| Crystal | Space group | Theory | Result |
|---|---|---|---|
| Cr<sub>3</sub>Ga<sub>2</sub>Mn<sub>2</sub> | R-3m | r2SCAN meta-GGA | enthalpy of formation -0.09 eV/atom |
| AgBa<sub>6</sub>Mg<sub>5</sub> | Cmmm | r2SCAN meta-GGA | enthalpy of formation -0.07 eV/atom |
| R-3m Sr3V2O8(0001) on P-3m1 MgCl2(0001) | - | r2SCAN+rVV10 | ideal work of separation 0.236 J/m2; minimum atom–atom distance between film and substrate 3.15 Å; dipole-induced potential shift at the interface 0.000926 eV |
| trigonal BaMg<sub>2</sub>As<sub>2</sub>(0001) on tetragonal MgF<sub>2</sub>(100) | - | r2SCAN+rVV10 with HSE06 band edges | valence band step from MgF<sub>2</sub> to BaMg<sub>2</sub>As<sub>2</sub> 6.93 eV; conduction band step from MgF<sub>2</sub> to BaMg<sub>2</sub>As<sub>2</sub> -1.12 eV |